According to rigid-ion Morse (force field), MgSiO3 (C2/m, monoclinic) has a unit cell volume (20 atoms) of 190.0 Å³ and a volume per atom of 9.499 Å³.